| Crystal | Symmetry | Method | Result |
|---|---|---|---|
| Zr3Mn2Si3 | Amm2 | PBE | cell volume (32 atoms) 561.3 Å³ |
| orthorhombic Cu10 In1 Pb1 | Pmmm | r²SCAN | cell volume V (12 atoms) 161.1 Å³ |
| hexagonal S10 Ti9 | P$\bar{6}$m2 | PBE | unit-cell volume (19 atoms) 304.6 Å³ |
| orthorhombic Ru1 W1 | Cmmm | r²SCAN | unit-cell volume (Z = 4) 118.2 Å³ |